First-principles data

CaCo6Sb4 (space group P-6m2)
functional: r2SCAN meta-GGA
states at the Fermi level: 0.37 per eV per atom

YNi2GaSi (space group P4/nmm)
functional: r2SCAN meta-GGA
states at the Fermi level: 0.60 per eV per atom

Hf4BiSbP2 (space group P-6m2)
functional: r2SCAN meta-GGA
states at the Fermi level: 0.22 per eV per atom

Y2RhIrSi4 (space group Amm2)
functional: r2SCAN meta-GGA
states at the Fermi level: 0.40 per eV per atom